Simulation summary

| crystal | symmetry | case | functional | result |
|---|---|---|---|---|
| Ag2Zn | I4/mmm | +2.4% biaxial strain in the (100) plane, other dimensions held | M11-L | density of states within about 0.2 eV of the Fermi energy 0.300 states/eV per atom; Fermi-surface average of v_F 11.14 10⁵ m/s |
| YMnPb | P63/mmc | on the lattice of ScMnPb | PBEsol+SOC | density of states within about 0.2 eV of the Fermi energy 0.908 states/eV per atom; largest local magnetic moment (spin contribution) 3.196 Bohr magnetons; largest magnitude of the atomic orbital moment μ_L 0.049 Bohr magnetons |
| NbRuCo | P63/mmc | - | r2SCAN | density of states within about 0.2 eV of the Fermi energy 0.683 states/eV per atom; isotropic shear modulus μ (Hill approximation) 108.9 GPa; Young's modulus (Voigt–Reuss–Hill average) 287.2 GPa; C11 452.6 GPa; C12 187.5 GPa; C13 161.9 GPa |
| tetragonal Co3Fe2Mn | P4/mmm, no. 123 | under biaxial strain of +1.2% in the (110) plane | TM | density of states within about 0.2 eV of the Fermi energy 0.266 states/eV per atom; electron spin polarization in an energy window around E_F 44.40 %; largest local magnetic moment (spin contribution) 3.250 Bohr magnetons |
| Cu3Au-type Cu3Pd | - | +2% [001] uniaxial strain | LDA | density of states within about 0.2 eV of the Fermi energy 0.390 states/eV per atom; Fermi-surface average of v_F 6.769 10⁵ m/s |
| tetragonal AgCoBa2C | P4/mmm, no. 123 | - | mBEEF | density of states within about 0.2 eV of the Fermi energy 0.554 states/eV per atom |
| monoclinic MoSnTe4 | Cm, no. 8 | - | HISS+SOC | density of states within about 0.2 eV of the Fermi energy 0.400 states/eV per atom |
| hexagonal SnCoMg2 | P6_3/mmc, no. 194 | under biaxial strain of -0.5% in the (0001) plane | TPSS | density of states within about 0.2 eV of the Fermi energy 0.542 states/eV per atom |